With SCAN, we obtain for HgInAl [F-43m] a volume of the unit cell of 276.4 Å³ and a number of atoms in the cell of 12.
With PET-OMat-S (machine-learned potential), we obtain for Sr4SiIBr3 [P-43m] a volume of the conventional unit cell (9 atoms) of 396.1 Å³.
Calculations on rutile molybdenum dioxide with GGA-PBEsol yield a unit cell volume of 67.37 Å³ and a number of formula units Z of 2.
With GGA-PBE, we obtain for SiSnO4 [Pmn21] a volume of the conventional unit cell of 122.8 Å³ and a number of atoms in the cell of 12.